When Ca2MgI6 (P-31m, no. 162) is calculated with r²SCAN+rVV10, the theoretical least direct gap with spin-orbit coupling is 3.68 eV.
When RbTlSiS3 (C2/m, no. 12) is calculated with r²SCAN+rVV10, the theoretical least direct gap with spin-orbit coupling is 2.85 eV.